DFT results

[r2SCAN] rhombohedral Ba₂Pd₆SiP [R3̄m]: states at the Fermi level = 0.42 per eV per atom
[r2SCAN] orthorhombic SrCaPd₂ [Amm2]: interband ε2 (3 eV) = 7.6, interband ε2 (5 eV) = 4.2
[r2SCAN] Hf2TaFe [P4/mmm]: site moments (Hf) = -0.15 μB, site moments (Ta) = -0.05 μB, site moments (Fe) = 1.25 μB
[HSE06] orthorhombic Y₂CrRuO₇ [Imma]: theoretical band gap = 0.59 eV